Within HSE06 with r2SCAN's spin-orbit shift, a ZrSeS/PtSeTe van der Waals heterostructure (remark: unreliable, as it has next to no gap) is found to have a calculated Eg(bottom layer) of 1.131 eV and a calculated Eg(top layer) of 1.376 eV.
rhombohedral ScAlCO (R-3m) (temperature: 300, bands: hse06, carriers: holes, doping: 19) was studied in AMSET without the carriers' screening of phonons (r2SCAN's bands fitted to HSE06's, with spin-orbit coupling), where its Seebeck coefficient calculated with AMSET at 300 K and a hole concentration of 10¹⁹ cm⁻³ equals 304 uV/K, its AMSET power factor S²σ at optimal hole doping at 300 K equals 13.1 μW/(cm K²), its p-type PF_max (AMSET, best axis, 300 K) equals 19.6 μW/(cm K²), its AMSET peak σS² along the most favorable axis divided by σS² along the least favorable axis at equal p-type doping and 300 K equals 299.1 and its ZT_max (p-type, T = 300 K, κph assumed) equals 0.37.
tetragonal La2CoIr4P3 (P-4m2) was studied in r²SCAN, where its local magnetic moment on Co equals 2.06 μ_B.
Within r2SCAN+rVV10 with HSE06 band edges, the ilmenite-type CaSnO3 (01-12)/cubic InAs (110) interface is found to have a valence band offset of the film with respect to the substrate of -2.80 eV and a conduction band offset of the film with respect to the substrate of 1.71 eV.
The (0001) surface of TaIr3 (R-3m) (4.5 Å film) was studied in r2SCAN+SOC (remark: doubtful: it includes the strain energy of another functional's geometry), where its surface formation energy equals 2.72 J/m^2.
Within r²SCAN, Cu3WO6 (Pa-3) (at 300 K) is found to have a median mean free path Λ of thermal energy carriers of 48 nm, a median vg of heat-carrying phonons of 2.8 km/s and a median lifetime of heat-carrying phonons of 17 ps.
Within r²SCAN, Y2PtAu (P21/m) is found to have a D(EF) of 0.57 per eV per atom.
Within r2SCAN's bands fitted to HSE06's (with spin-orbit coupling), chalcopyrite CuBS2 (temperature: 900, bands: hse06, doping: 20) is found to have a HSE06+SOC band gap of the bands used (negative for band overlap) of 2.74 eV.
Sb substituting for Ge (next to 2 Ni and 1 Pt) in Zr2PtNiGe4 (Pm) (1 in 16) was studied in GGA-PBEsol, where its unit cell dimension a equals 5.723 angstrom, its b lattice parameter equals 3.780 angstrom, its c-axis lattice parameter equals 6.403 angstrom, its average bond length at the dopant site (3 nearest neighbors) equals 2.570 angstrom and its atomic volume change ΔΩ/Ω0 equals 1.850 %.
Within r²SCAN, LaRh2Sn2 (P4/nmm) is found to have a ħω_p,a of 4.5 eV and a plasma energy along the c axis of 2.5 eV.
Within r2SCAN + SOC, monoclinic TlUO3F (P21/m) is found to have a valence-band spin splitting Δv of 0.00 meV, a VB spin-splitting coefficient α of 0.00 eV Å, a spin splitting ΔCB of 0.00 meV and a conduction-band spin-splitting coefficient α of 0.00 eV Å.
Within r2SCAN with HSE06 band edges, the LaIr5/BP (110) contact (remark: this method failed its lab check) is found to have a φBn of 1.44 eV and a φBp of 0.51 eV.